compound; symmetry; theory; result
tetragonal Au4CoRu4; I4/mmm, #139; MACE-MPA-0 (machine-learned potential); "unit cell volume 278.0 Å³; number of atoms in the cell 18; volume per atom 15.44 Å³"
LaHfP2; R-3m; mBEEF; cell volume (hexagonal axes, 12 atoms) 259.7 Å³
NiAs-type BiRh; -; r²SCAN; "volume of the unit cell 84.08 Å³; number of atoms in the cell 4"
Y4Sb2AsS; P2/m; r2SCAN+rVV10; cell volume V (Z = 1) 208.2 Å³
tetragonal AsMnTc; P4/nmm, #129; r²SCAN; "unit-cell volume 96.24 Å³; number of formula units Z 2"
BaSrSb; P4/nmm; r2SCAN+rVV10; "unit cell volume (Z = 2) 240.5 Å³; volume per atom 40.09 Å³"
Rb2KTeH; P4/mmm; BLYP; "unit cell volume 183.8 Å³; number of atoms in the cell 5"
Ta8Mo; I4/mmm; PBEsol; "unit cell volume 312.3 Å³; number of formula units Z 2"